{"formula": "In2Se3S2", "sg": "Cm, No. 8", "xc": "HSE06+D3(BJ)", "remark": "doubtful: it includes the strain energy of another functional's geometry", "mixing enthalpy with respect to C2/m In2Se5 and C2/m In2S5 [meV atom⁻¹]": 34.74}